Simulation summary

- L21-AlTiNi₂, on the r2SCAN structure: RPA cohesive energy 4.67 eV per atom
- Na₃Li(SO₄)₂·6H₂O [R3c]: r2SCAN+rVV10 cohesive energy 3.96 eV per atom